Calculated properties

1. NiHf2As (P21/m): r²SCAN energy above hull (E_hull) 0.0 meV/atom, cohesion energy 5.92 eV/atom, N(E_F) 0.54 per eV per atom, band value of the electronic specific heat coefficient 5.08 mJ/(mol K²), volumetric mass density 11.95 g/cm3, formation energy per atom including spin-orbit coupling -0.861 eV/atom
2. CuAs2Se (P3m1): r2SCAN+rVV10 energy above hull (E_hull) 51 meV/atom, cohesion energy 3.31 eV/atom, N(E_F) 0.38 per eV per atom, band value of the electronic specific heat coefficient 3.56 mJ/(mol K²), volumetric mass density 5.81 g/cm3
3. Co2Pt2Cu3 (C2/m), +1.5% biaxial strain in the (001) plane, other dimensions held: PBEsol+DMFT Sommerfeld constant 177.31 mJ/(mol K²)
4. RhNiBaGe2 (I-4m2): r²SCAN energy above hull (E_hull) 60 meV/atom, cohesion energy 4.59 eV/atom, N(E_F) 0.62 per eV per atom, band value of the electronic specific heat coefficient 7.35 mJ/(mol K²), volumetric mass density 7.05 g/cm3